r2SCAN meta-GGA run on Pt₂CuAl in P4/mmm finished: formation enthalpy = -0.7 eV atom⁻¹
PET-OMat-S (machine-learned potential) run on Y2Zn2In in P4/mbm finished: second-order elastic constant C44 = 48.88 GPa, Hill-averaged Poisson ratio = 0.238, polycrystalline P-wave velocity = 4.341 km s⁻¹, polycrystalline transverse sound velocity = 2.547 km s⁻¹, Debye temperature Θ_D from the average sound velocity = 295.7 K